DFT-HSE06 predicts that Sr2ZnAsP in P21/m has a calculated smallest direct gap of 1.17 eV and a calculated band gap with SOC of 1.16 eV. DFT-PBEsol gives Sc3HfZr2Ni6 in C2/m (biaxial ε_∥ = -1%, (001) plane) a lowest q = 0 optical phonon frequency ν_opt (minus sign if imaginary) of 22.39 cm-1. DFT-r2SCAN predicts that Sc7Hf2 in P-31m has a B_0 of 61 GPa. DFT-HSE06 gives SrFeF5 in Immm a calculated smallest direct gap of 5.00 eV. DFT-r2SCAN predicts that NbAu2 on CdS(0001) has an interfacial energy per unit area (γ_int) of 0.79 J/m². r²SCAN+rVV10 predicts that Ba2Sr3As4 in P21/c has an elastic modulus c11 of 65.2 GPa, an elastic modulus c12 of 19.3 GPa, an elastic modulus c13 of 28.1 GPa, an elastic modulus c22 of 77.3 GPa, an elastic modulus c23 of 27.2 GPa and an elastic modulus c33 of 79.8 GPa. DFT-r2SCAN predicts that the (113) surface of W2Mo in Fmmm has a work function Φ of 4.75 eV. r²SCAN and r²SCAN+rVV10 gives Ba3As2P in P-62m (remark: signs depend on the cell's orientation) a Pockels coefficient r11 of 0.01 pm/V. DFT-r2SCAN gives ordered In0.5Al0.5F3 in R-3 (T = 300 K) a lattice thermal conductivity along the a axis within a single 100 nm grain of 3.8 W/m-K, a single-grain lattice thermal conductivity κ_l (b axis, 100 nm grain) of 3.8 W/m-K and a lattice thermal conductivity along the c axis within a single 100 nm grain of 5.1 W/m-K. DFT-r2SCAN gives Mn2Ir5SnB2 in P4/mbm an average Bader volume of Mn of 10.7 Å^3, an average Bader volume of Ir of 17.7 Å^3, an average Bader volume of Sn of 13.5 Å^3 and an average Bader volume of B of 6.1 Å^3. DFT-r2SCAN gives Fe2PtPd in P4/mmm (+2.4% biaxial strain in the (001) plane) a lattice parameter along the a axis of 3.949 Å, a unit-cell parameter c of 3.619 Å, a ρ of 12.16 g cm⁻³, a nearest-neighbor distance averaged over all atoms of 2.678 Å, a smallest first-neighbour distance of iron of 2.678 Å and a maximum distance from Fe to its first-shell neighbors of 2.792 Å. DFT-r2SCAN predicts that KNaCuCl3 in Cmcm has a n(K 3p) per atom summed over filled states of 6.0, a mean energy of the filled potassium 3p states measured from the valence band edge of -13.68 eV, a n(Cu 3d) per atom summed over filled states of 9.9, a mean energy of the filled copper 3d states measured from the valence band edge of -0.52 eV, a n(Cl 3p) per atom summed over filled states of 5.7 and a mean energy of the filled chlorine 3p states measured from the valence band edge of -3.72 eV.